Computed values

formula  symmetry  theory  result
Fe2 O14 P4 Pb1  P-1, No. 2  HSE06  largest unsigned sphere-projected magnetic moment among iron sites 4.10 μ_B
As2 Ba1 Ce1 Ni2  P-3m1, No. 164  HSE06  largest unsigned sphere-projected magnetic moment among cerium sites 0.94 μ_B